First-principles data

NiPd$_8$In$_3$ (Fmmm, No. 69), u: 7.2, double counting: fixed, kelvin: 600 by PBEsol+DMFT at 600 K with U = 7.2 eV and a fixed double counting, paramagnetic → E$_g$ (DMFT, paramagnetic) 0.0 eV, largest long-time local moment (z component, paramagnetic DMFT) 0.60 μB, largest DMFT instantaneous on-site magnetic moment (z component) 1.06 μB
Nb$_2$CoB$_2$ (Immm, No. 71) by PBEsol+DMFT at 600 K with a fixed double counting, paramagnetic → E$_g$ (DMFT, paramagnetic) 0.0 eV, ratio of the DMFT effective mass to the band mass 1.22, DMFT Sommerfeld coefficient per mole of formula units 10.1 mJ/(mol K²), largest DMFT instantaneous on-site magnetic moment (z component) 1.69 μB, largest long-time local moment (z component, paramagnetic DMFT) 0.19 μB
TiTaMo (I4mm, No. 107), double counting: fixed, bands: r2scan, kelvin: 600 by r²SCAN+DMFT at 600 K with a fixed double counting, paramagnetic → E$_g$ (DMFT, paramagnetic) 0.0 eV, ratio of the DMFT effective mass to the band mass 1.09, DMFT Sommerfeld coefficient per mole of formula units 10.1 mJ/(mol K²), largest long-time local moment (z component, paramagnetic DMFT) 0.14 μB, largest DMFT instantaneous on-site magnetic moment (z component) 1.70 μB
Mn$_5$Ge (Cmmm, No. 65) by PBEsol+DMFT at 600 K with a fixed double counting, paramagnetic → E$_g$ (DMFT, paramagnetic) 0.0 eV, largest DMFT instantaneous on-site magnetic moment (z component) 3.40 μB, largest long-time local moment (z component, paramagnetic DMFT) 3.14 μB
Th2Tc3Fe (C2/m), u: 6.3, double counting: fixed, kelvin: 600 by PBEsol+DMFT at 600 K with U = 6.3 eV and a fixed double counting, paramagnetic → E$_g$ (DMFT, paramagnetic) 0.0 eV, largest long-time local moment (z component, paramagnetic DMFT) 1.70 μB, largest DMFT instantaneous on-site magnetic moment (z component) 2.30 μB